{"compound": "orthorhombic F6 Na1 Tl1 Zn2", "space_group": "Pmm2", "system": "under an applied pressure of 7.5 GPa", "method": "PBEsol", "distance from thallium to the furthest atom in its first coordination sphere [Å]": 2.908, "volumetric strain [%]": -7.815}